First-principles data

compound & space group & case & functional & longitudinal elastic stiffness given to AMSET [GPa] \\
\hline
stannite-type Cu2ZnSiTe4 & - & temperature: 600, bands: hse06, carriers: holes, doping: 19 & strained cells' stresses (r2SCAN) & 94 \\
Be2SnSiP4 & I-4, tetragonal & - & strained cells' stresses (r2SCAN) & 172 \\
La3Au3Sb4 & I-43d, cubic & - & strained cells' stresses (r2SCAN+rVV10) & 139 \\
NaIn5Te8 & I-4m2, tetragonal & temperature: 600, bands: hse06, carriers: holes, doping: 19 & strained cells' stresses (r2SCAN+rVV10) & 38 \\
Au3TaTe4 & P-43m, cubic & temperature: 600, bands: hse06, carriers: electrons, doping: 19 & strained cells' stresses (r2SCAN+rVV10) & 56 \\
Mg2HgZnSb4 & P2_1, monoclinic & temperature: 600, bands: hse06, carriers: electrons, doping: 19 & strained cells' stresses (r2SCAN) & 72 \\